Calculated properties

Q: What does r2SCAN+rVV10 give for TlScZrSe5 [Cmcm]?
A: The unit cell volume (32 atoms) is 806.7 Å³.

Q: What does DFT (r2SCAN) give for LaPd3B [Pm-3m]?
A: The unit cell volume (Z = 1) is 84.70 Å³.

Task: estimate the DFT-PBEsol result for Mn2P [P-62m, #189].
Answer: unit cell volume (Z = 3) 100.2 Å³

Q: What does hybrid DFT (HSE06) give for Ru2SiGe [P2_1, #4]?
A: The unit cell volume is 107.6 Å³, the number of formula units Z is 2 and the volume per atom is 13.46 Å³.

Q: What does PET-MAD-S 1.6 (machine-learned potential) give for KLi2SbSe3S [Cm, #8]?
A: The unit cell volume is 425.9 Å³ and the number of formula units Z is 2.

Q: What does r2SCAN+rVV10 give for AgInSe2 [R-3m]?
A: The unit cell volume (hexagonal axes) is 265.9 Å³ and the number of atoms in the cell is 12.

Q: What does DFT-PBEsol give for NaCa2AlSe4 [I-42m, #121]?
A: The unit cell volume is 455.7 Å³ and the number of atoms in the cell is 16.

Q: What does EAM (force field) give for NiCu3 [C2/m, #12]?
A: The unit cell volume is 92.87 Å³ and the number of atoms in the cell is 8.

Task: estimate the SevenNet-0 (machine-learned potential) result for Ni3Ag [Pm-3m, #221].
Answer: unit cell volume 50.30 Å³ and number of formula units Z 1

Task: estimate the MS2 result for argyrodite-type Ag7AsS6.
Answer: unit cell volume 1135 Å³, number of formula units Z 4 and volume per atom 20.27 Å³

Q: What does DFT (r2SCAN) give for LaCr2C2 [Fddd]?
A: The unit cell volume (Z = 8) is 531.2 Å³.

Task: estimate the DFT (LDA) result for fluorite-type ScH2 [Fm-3m].
Answer: unit cell volume 102.4 Å³ and number of atoms in the cell 12

Task: estimate the PET-MAD-S 1.6 (machine-learned potential) result for hawleyite (CdS).
Answer: unit cell volume 202.8 Å³ and number of formula units Z 4

Q: What does DFT (LDA) give for BN [P-6m2, #187]?
A: The unit cell volume (4 atoms) is 34.62 Å³.

Task: estimate the SevenNet-0 (machine-learned potential) result for CaZnCuGe2 [I-4m2, #119].
Answer: unit cell volume 185.7 Å³ and number of formula units Z 2

Task: estimate the DFT (r2SCAN) result for YCo3O6 [Cmcm, #63].
Answer: unit cell volume 429.6 Å³ and number of atoms in the cell 40

Task: estimate the DFT-PBEsol result for Bi-V.
Answer: unit cell volume 59.87 Å³ and number of atoms in the cell 2

Q: What does HSE03 give for MoWFe6Si4 [I4/mmm, #139]?
A: The unit cell volume is 260.6 Å³ and the number of formula units Z is 2.

Task: estimate the r2SCAN+rVV10 result for Na2Sn2I3Br3 [R3].
Answer: unit cell volume (hexagonal axes) 1066 Å³, number of formula units Z 3 and volume per atom 35.53 Å³

Q: What does SevenNet-l3i5 (machine-learned potential) give for Ni3Ge [Fm-3m, #225]?
A: The unit cell volume is 183.6 Å³ and the number of atoms in the cell is 16.

Q: What does DFT (LDA) give for stibnite Sb2S3?
A: The unit cell volume (Z = 4) is 455.3 Å³ and the volume per atom is 22.77 Å³.

Q: What does DFT (r2SCAN) give for Sc6IrSe2 [P-62m]?
A: The unit cell volume (Z = 1) is 180.6 Å³.

Q: What does DFT-PBEsol give for B2 TiPd [Pm-3m, #221]?
A: The unit cell volume (2 atoms) is 30.77 Å³ and the volume per atom is 15.39 Å³.

Task: estimate the SevenNet-0 (machine-learned potential) result for Cu2NF [P-4m2, #115].
Answer: unit cell volume (4 atoms) 47.69 Å³